{"compound": "I6 Rb2 Te1", "space_group": "No. 225", "method": "r²SCAN", "heat of formation [eV atom⁻¹]": -1.05}
{"compound": "Ca2 H6 Rh1", "space_group": "No. 225", "method": "r2SCAN+rVV10", "heat of formation [eV atom⁻¹]": -0.66}
{"compound": "Ba1 Mg1 Se4 Sn1", "space_group": "No. 82", "method": "r2SCAN+rVV10", "heat of formation [eV atom⁻¹]": -1.30}
{"compound": "Cs2KMnF6", "space_group": "I4/mmm", "method": "r²SCAN", "heat of formation [eV atom⁻¹]": -3.04}
{"compound": "N2 Na1 Pa1", "space_group": "No. 141", "method": "r²SCAN", "heat of formation [eV atom⁻¹]": -1.42}
{"compound": "K2TiH6", "space_group": "P-62m", "method": "r2SCAN+rVV10", "heat of formation [eV atom⁻¹]": -0.34}
{"compound": "Co15 Ta2 Y2", "space_group": "No. 166", "method": "r²SCAN", "heat of formation [eV atom⁻¹]": -0.06}
{"compound": "tetragonal WO3", "space_group": "No. 129", "method": "r²SCAN", "heat of formation [eV atom⁻¹]": -2.30, "experiment": "WO3 (monoclinic, P21/c): formation enthalpy -842.7 kJ/mol (298 K)"}
{"compound": "Al2 Ti1", "space_group": "No. 164", "method": "PET-OMat-S (machine-learned potential)", "heat of formation [eV atom⁻¹]": -0.16}
{"compound": "Ti2CO", "space_group": "R-3m", "method": "r2SCAN+rVV10", "heat of formation [eV atom⁻¹]": -2.00}
{"compound": "Nb5 Sb4", "space_group": "No. 87", "method": "GGA-PBEsol", "remark": "doubtful: it includes the strain energy of another functional's geometry", "heat of formation [eV atom⁻¹]": -0.34}
{"compound": "Hg1 Na2 Te1", "space_group": "No. 225", "method": "r²SCAN", "heat of formation [eV atom⁻¹]": -0.78}